| Formula | Symmetry | Theory | States at the Fermi level per eV per atom of its element (Sc 3d) | States at the Fermi level per eV per atom of its element (Fe 3d) | States at the Fermi level per eV per atom of its element (Si 3p) |
|---|---|---|---|---|---|
| Sc3FeSi3 | No. 62 | DFT-r2SCAN | 0.49 | 0.69 | 0.11 |